Crystal	Symmetry	Functional	Remark	Result
MgCd₃Te₄	P3m1	WC	-	conventional cell volume 274.6 Å³; number of formula units Z 1
Y₂ScZn	P4mm	PBEsol	-	conventional cell volume 98.22 Å³; number of atoms in the cell 4; volume per atom 24.55 Å³
Sc₃Hf₆Ti₃AsTe₂₃	P3	r2SCAN	-	conventional cell volume 1099 Å³; number of formula units Z 1
Ag₂HgSnS₂Te₂	C2	PET-MAD-S 1.6 (machine-learned potential)	-	conventional cell volume (Z = 2) 460.5 Å³
B₃Al₂Sb₅	C2	r2SCAN	-	conventional cell volume 441.9 Å³; number of atoms in the cell 20
YCoNi	Imma	r2SCAN	-	conventional cell volume 184.0 Å³; number of formula units Z 4
Th2S3-type dititanium trioxide	-	r2SCAN	-	conventional cell volume 179.8 Å³; number of atoms in the cell 20
CrWB₄	P6/mmm	HSEsol	doubtful	conventional cell volume (12 atoms) 98.09 Å³
YPt₂Cu₂	I4/mmm	PBEsol	-	conventional cell volume (Z = 2) 168.5 Å³; volume per atom 16.85 Å³
lead niobate (PbNb₂O₆)	Pmma	PBEsol	-	conventional cell volume 255.9 Å³; number of formula units Z 2
BaLa₂BeO₅	I4/mcm	r2SCAN	-	conventional cell volume 505.4 Å³; number of atoms in the cell 36; volume per atom 14.04 Å³
ScGa₃S₆	P3̄1c	r2SCAN	-	conventional cell volume (Z = 2) 580.4 Å³; volume per atom 29.02 Å³